Calculations on CsAuS in No. 63 with HSE yield a theoretical electronic band gap of 2.7 eV.

Calculations on Nb₃Al₅ in No. 123 with PET-OMat-S (machine-learned potential) yield a compression modulus of 136 GPa.

With r²SCAN, we obtain for calcite-type GaBO₃ a net magnetic moment μ of 0.0 μ_B/atom.

With r²SCAN, we obtain for ScTiO₃ in No. 148 a formation energy per atom of -3.5 eV atom⁻¹.